DFT results

Formula, Space group, System, Theory, Remark, Result, measured
V4CoRu5, P4/mmm, -, r2SCAN meta-GGA, -, compression modulus 246 GPa, -
Y2SiO5, P21/c, "Fe on Y's site, site 4e at 0.03 0.13 0.23", r2SCAN with HSE06 band edges, -, (2+/3+) level's depth below the conduction band minimum 6.49 eV; (1+/2+) level's depth below the conduction band minimum 5.65 eV; (0/1+) level relative to the valence band maximum 1.08 eV; (0/1+) level's depth below the conduction band minimum 5.44 eV, -
In2Se2S, I41md, N on the Se site, HSE06 hybrid DFT, -, (0/1+) level relative to the valence band maximum 0.69 eV; (0/1+) level's depth below the conduction band minimum 1.66 eV; (1−/0) level relative to the valence band maximum 1.24 eV; (1−/0) level's depth below the conduction band minimum 1.11 eV, -
BaIn6Ga2, P4/mmm, -, r2SCAN meta-GGA, -, E_form -0.21 eV/atom, -
(010) Sc8CoNi2 surface, C2/m, terminated by Sc8CoNi2 over Sc8CoNi2, r2SCAN meta-GGA, -, perpendicular relaxation of the outermost cobalt atoms away from the slab's central plane -0.49 Å; perpendicular relaxation of the outermost nickel atoms away from the slab's central plane -0.43 Å, -
Bi2O2Se(103) covered by Bi2Al4O9(100), -, -, r2SCAN+rVV10, -, W_sep 0.41 J/m^2; shortest nearest-neighbor distance across the interface 2.16 Å; dipole-induced potential shift at the interface -0.53 eV, -
CsKCAs2, C2/m, "(2,2) superlattice", r2SCAN meta-GGA, doubtful, m_e* 1.36 m_0, -
(10-10) ZnMn4O5 surface, P63mc, -, r2SCAN+U, -, surface ionization potential (IP) 3.93 eV, -
wurtzite magnesium selenide, P63mc, "uniaxial ε_[1-100] = +2.25%, ε_⊥ = 0", r2SCAN meta-GGA, -, calculated E_gap 3.21 eV, "unstrained MgSe (zinc blende, F-43m): band gap = 4.05 eV (300 K)"
Au3SbS3, R3c, "vacancy on the S sublattice, at the defect's most favorable μ limit", r2SCAN with HSE06 band edges, further charges may be stable, "E_f(q = +2, E_F = E_VBM) 0.71 eV; E_f(q = 0, E_F = E_VBM) 1.46 eV; E_f(q = -1, E_F = E_VBM) 3.05 eV; E_f(q = -2, E_F = E_VBM) 4.48 eV", -
Ba2Co(BO3)2, C2/m, -, HSE06 hybrid DFT, -, largest sphere-integrated Co moment magnitude 2.65 Bohr magnetons, -
FeSi(100) covered by hexagonal NbN(10-10), -, -, r2SCAN+rVV10, this method failed a lab check: work of separation, W_sep 2.59 J/m^2, -
CaZnOS, Pnma, at 300 K, r2SCAN meta-GGA, -, force from third-order IFCs as % of that from second-order IFCs at classical thermal displacements 21; % of heat-carrying phonon scattering from 4ph processes 6; tunnelling contribution as a percentage of thermal conductivity 3, -
iron trialuminide (FeAl3), P42/mnm, -, r2SCAN with spin–orbit coupling, "The undoped crystal's own electrons and holes change the coefficient by 10 μV/K or more up to 10¹⁸ per cm³ at 300 K, up to 10¹⁹ at 600 K and up to 10²⁰ at 900 K, and the second set's often at heavier doping and lower temperature too. Those values hang on the gap, and on giving electrons and holes the same relaxation time. HSE06 gives these bands a gap of 0.65 eV", σ_aa/τ at zero doping and T = 300 K 0.010 ×10¹⁸ per Ω m s; σ_aa/τ at zero doping and T = 600 K 0.43 ×10¹⁸ per Ω m s; σ_aa/τ at zero doping and T = 900 K 1.8 ×10¹⁸ per Ω m s; relaxation-time-normalized electrical conductivity of the undoped crystal parallel to the c axis at room temperature 0.022 ×10¹⁸ per Ω m s; relaxation-time-normalized electrical conductivity of the undoped crystal parallel to the c axis at 600 K 0.77 ×10¹⁸ per Ω m s; relaxation-time-normalized electrical conductivity of the undoped crystal parallel to the c axis at 900 K 2.9 ×10¹⁸ per Ω m s, -
SrZn2O3, Immm, -, r2SCAN meta-GGA, -, 11 component of the elastic stiffness tensor in Voigt notation 193 GPa; 12 component of the elastic stiffness tensor in Voigt notation 85.4 GPa; 13 component of the elastic stiffness tensor in Voigt notation 75.0 GPa; 22 component of the elastic stiffness tensor in Voigt notation 200 GPa; 23 component of the elastic stiffness tensor in Voigt notation 126 GPa; 33 component of the elastic stiffness tensor in Voigt notation 258 GPa, -
LaNiAuGe2, P4/nmm, -, r2SCAN meta-GGA, -, E_form -0.72 eV/atom, -
Nb5N6, P63/mcm, dilute-limit Cd incorporation, r2SCAN meta-GGA, -, Cd solution enthalpy 1.78 eV; dissolution energy of cadmium at saturation 1.78 eV; volume change per Cd solute atom 4.0 Å³, -
Ga0.1875Al0.8125N/GaN heterojunction on GaN(0001), -, -, HSE06 with spin–orbit coupling, this method failed a lab check: barrier for holes, valence band offset (first layer relative to the second layer) -0.427 eV, -
YRh5Si2, Immm, -, r2SCAN meta-GGA, -, V_zz(Y) 4.44 ×10²¹ V/m²; asymmetry parameter of the electric field gradient at Y 0.34; V_zz(Si) 2.97 ×10²¹ V/m²; asymmetry parameter of the electric field gradient at Si 0.54, -
Ti2HfMoC4, C2/m, at the lattice parameters of Ti2VMoC4, DFT (PBEsol), -, compression modulus 396 GPa, -
Cs6CdTl6Pb6, R-3, -, r2SCAN meta-GGA, -, mean atomic volume 42.7 Å^3/atom, -
Co substituting for Mo at the MoSi2(110)/Si(111) interface, -, 1.95×10¹⁴ cm⁻², HSE06 hybrid DFT, an idealized interface; the same calculation in r2SCAN failed its lab check, change in n-type Schottky barrier height (doped − undoped) -0.34 eV, -
TiMoAu, P4/nmm, -, HSE06 hybrid DFT, -, mean atomic volume 16.1 Å^3/atom, -
magnesium metaborate (MgB2O4), Pbcn, -, r2SCAN meta-GGA, without LO-TO splitting, highest-frequency Γ mode without LO–TO splitting 1595 cm^-1, -
W3Te4Se2, P-6m2, -, r2SCAN+rVV10, -, m_e* 0.46 m_0, -
tungstic oxide (WO3), Pbcm, hole-type charge carriers, r2SCAN with spin–orbit coupling, -, "S (300 K, doping 1e+18 cm⁻³) 708 uV/K; S (300 K, doping 1e+19 cm⁻³) 510 uV/K; S (300 K, doping 1e+20 cm⁻³) 314 uV/K; S (300 K, doping 1e+21 cm⁻³) 130 uV/K", -
CaY2S2F4, I4/mmm, -, HSE06 hybrid DFT, -, calculated E_gap 2.70 eV, -
(100) Ca2ZrS4 surface, Pbam, terminated by S over S and Ca, r2SCAN meta-GGA, -, γ_surf 0.82 J/m^2, -
Cu2InGaO4, P-3m1, conduction-band electrons, HSE06 with spin–orbit coupling, -, maximum power factor per unit relaxation time (PF/τ) at room temperature 2.8 ×10¹⁰ W/(m K² s); maximum power factor per unit relaxation time (PF/τ) at 600 K 7.6 ×10¹⁰ W/(m K² s); maximum power factor per unit relaxation time (PF/τ) at 900 K 13 ×10¹⁰ W/(m K² s), -
BaAg2PdF6, C2/m, -, r2SCAN meta-GGA, -, energy above hull (E_hull) 66 meV per atom; cohesion energy 3.81 eV/atom; mass density 5.91 g cm⁻³, -
KCuGe, P213, (210) surface, r2SCAN meta-GGA, -, γ_surf 0.50 J/m^2, -
FeRh2Ir, Cmmm, -, r2SCAN meta-GGA, -, average net Bader charge per Fe atom 0.74 e; average net Bader charge per Rh atom -0.21 e; average net Bader charge per Ir atom -0.32 e, -